Simulation summary

Formula  Symmetry  Theory  Result
CrF6Sc  #148  r2SCAN+U  density 3.26 g/cm³; energy above competing phases -3 meV/atom
GdMg6Pt3  #187  r2SCAN  density 7.26 g/cm³; cohesive energy 3.75 eV/atom; states at Fermi level 0.351 per eV per atom
Na3TiCl6 (sodium hexachlorotitanate(III))  #51  r2SCAN  density 2.27 g/cm³; energy above competing phases 32 meV/atom; cohesive energy 3.57 eV/atom
InScZr8  #11  r2SCAN  density 6.37 g/cm³; energy above competing phases 26 meV/atom; cohesive energy 5.30 eV/atom; states at Fermi level 0.77 per eV per atom